DFT results

[r²SCAN+rVV10 with HSE06 band edges] Pd4S (100)/SnO (001) (remark: this method failed a lab check: a barrier's change between two metals on one substrate): electron barrier = 0.0593 eV, hole barrier = 0.183 eV
[r²SCAN with hybrid band edges] a-La0.9Ca0.1O1.24N0.14 in contact with GaN (remark: a learned potential made the glass; this method failed a lab check: barrier for electrons): electron barrier = 0.855 eV